First-principles data

When the (101) surface of FeCo2Ge2 (space group Pmma) (ending in Ge over Co and, on the other side, ending in Ge over FeCo) is calculated with r2SCAN, the mean surface energy γ is 1.73 J/m2 and the mean direction-averaged surface stress (tensile positive) is 1.7 N/m.

When the (101) surface of lanthanum magnesium palladium germanide LaMgPdGe2 (space group I-4m2, #119) (top layer half a layer of La, then Mg and, on the other side, top layer half a layer of La, then Pd) is calculated with r2SCAN, the mean surface energy γ is 1.31 J/m2 and the mean direction-averaged surface stress (tensile positive) is 0.6 N/m.

When the (111) Ta4CN3 surface (space group Pm-3m, #221) (top layer 4 Ta, then CN3 and, on the other side, top layer CN3, then 4 Ta) is calculated with r2SCAN, the mean surface energy γ is 2.16 J/m2 and the mean direction-averaged surface stress (tensile positive) is 0.5 N/m.

When the (301) Sr2YCu2GaO7 surface (space group Ima2, #46) (top layer O (out of SrO3), then CuGa and O and, on the other side, top layer Cu, then SrO2 (out of SrO3) and YO) is calculated with r2SCAN, the mean surface energy γ is 1.31 J/m2 and the mean direction-averaged surface stress (tensile positive) is 0.5 N/m.

We ran r2SCAN on the (01-12) surface of Ir3S8 (space group R-3) (ending in half a plane of IrS2 over S) and found that its mean surface energy γ is 0.99 J/m2 and its mean direction-averaged surface stress (tensile positive) is 0.7 N/m.

When the (100) surface of U4Tc7Ge6 (space group Im-3m) (ending in U4Tc2 over Ge and, on the other side, ending in Ge over Tc5Ge4) is calculated with r2SCAN, the mean surface energy γ is 2.16 J/m2 and the mean direction-averaged surface stress (tensile positive) is 2.4 N/m.

When the (001) surface of gallium aluminum nitride GaAl3N4 (space group Cm, #8) (top layer Al, then N and N and, on the other side, top layer Ga, then N) is calculated with r2SCAN, the mean surface energy γ is 3.22 J/m2 and the mean direction-averaged surface stress (tensile positive) is -0.3 N/m.

When the (0001) surface of Y-In compound Y5In3 (space group P63/mcm, #193) (top layer Y3In3, then 2 Y and, on the other side, top layer 2 Y, then Y3In3) is calculated with r2SCAN, the mean surface energy γ is 1.02 J/m2 and the mean direction-averaged surface stress (tensile positive) is 0.1 N/m.

When the (010) surface of calcium hafnium sulfide Ca2HfS4 (space group Cmmm, #65) (top layer S, then 2 Ca and, on the other side, top layer HfS2, then S) is calculated with r2SCAN, the mean surface energy γ is 0.56 J/m2, the filled surface-state position with respect to the VB maximum is 0.54 eV and the mean direction-averaged surface stress (tensile positive) is 0.7 N/m.

When the (001) L10 CuAu surface (space group P4/mmm, #123) (top layer Cu, then Au and, on the other side, top layer Au, then Cu) is calculated with r2SCAN, the mean surface energy γ is 1.42 J/m2 and the mean direction-averaged surface stress (tensile positive) is 1.8 N/m.

When the (10-11) surface of copper chromium tantalum sulfide Cu2Cr3TaS8 (space group R-3m, #166) (top layer Cr, then Cu and, on the other side, top layer Cu, then 4 S) is calculated with r2SCAN, the mean surface energy γ is 0.90 J/m2 and the mean direction-averaged surface stress (tensile positive) is -0.7 N/m.

We ran r2SCAN on the (111) antiperovskite Fe3RhN surface (top layer N, then Fe3Rh and, on the other side, top layer Fe3Rh, then N) and found that its mean surface energy γ is 2.11 J/m2 and its mean direction-averaged surface stress (tensile positive) is 2.5 N/m.

When the (10-11) surface of MnFe3 (space group P63/mmc) (ending in 2 Fe over 2 Fe and, on the other side, ending in MnFe over MnFe) is calculated with r2SCAN, the mean surface energy γ is 2.19 J/m2 and the mean direction-averaged surface stress (tensile positive) is 0.4 N/m.

We ran r2SCAN on the (10-11) surface of ErMg2 (space group P63/mmc) (ending in 2 Mg over Mg and, on the other side, ending in Er over ErMg) and found that its mean surface energy γ is 1.05 J/m2 and its mean direction-averaged surface stress (tensile positive) is 0.4 N/m.

When the (110) surface of Sc5In2Te2 (space group Cmce) (ending in Sc over Sc and In and, on the other side, ending in Sc over In) is calculated with r2SCAN, the mean surface energy γ is 1.09 J/m2 and the mean direction-averaged surface stress (tensile positive) is 1.1 N/m.

We ran r²SCAN+rVV10 on the (101) Hg4CdTeSe4 surface (space group I-4m2, #119) (top layer Hg, then Se and Cd and, on the other side, top layer Se, then Hg and Se) and found that its mean surface energy γ is 0.36 J/m2 and its mean direction-averaged surface stress (tensile positive) is 0.3 N/m.